Calculated properties

Crystal & Symmetry & Functional & 50 K vibrational entropy [J/(mol K)] & 100 K vibrational entropy [J/(mol K)] & 200 K vibrational entropy [J/(mol K)] & 298 K vibrational entropy [J/(mol K)] & 600 K vibrational entropy [J/(mol K)] & 1000 K vibrational entropy [J/(mol K)] \\
\hline
Sr3CaIr2O9 & #14 & r²SCAN & 27 & 96 & 234 & 345 & 576 & 760 \\
TbCrO4 & I4122 & r²SCAN+U & 7.8 & 31.8 & 82.2 & 123.6 & 211.8 & 283.8 \\
Rb3K3HgF8 & #166 & r²SCAN & 74 & 204 & 410 & 546 & 801 & 990 \\
Al2Se2S & #109 & r²SCAN+rVV10 & 19.5 & 52.0 & 107.5 & 149.0 & 230.0 & 292.5 \\
TlAuH2Cl8 & P-1 & r²SCAN+rVV10 & 86 & 186 & 328 & 424 & 610 & 754 \\
BaZrTeO6 & #163 & r²SCAN & 21.6 & 60.3 & 132.3 & 193.5 & 327.6 & 436.5 \\
Zr5Sn4 & P63/mcm & r²SCAN & 32.4 & 113.4 & 240.3 & 324.0 & 477.9 & 591.3 \\
O1-cobalt dioxide (CoO2) & - & r²SCAN+U+rVV10 & 1.8 & 6.9 & 22.2 & 39.0 & 80.7 & 116.4 \\
palladium(II) selenide (PdSe) & #84 & r²SCAN & 7.8 & 23.8 & 50.6 & 68.8 & 102.4 & 127.8 \\
Ba3VS5 & #62 & r²SCAN+rVV10 & 45.0 & 125.1 & 243.9 & 324.0 & 474.3 & 587.7 \\
SrCaSn2Te4 & #10 & r²SCAN+rVV10 & 74.4 & 176.0 & 302.4 & 380.0 & 518.4 & 620.0 \\
LiEuPS4 & #142 & r²SCAN & 26.6 & 70.7 & 145.6 & 201.6 & 313.6 & 400.4 \\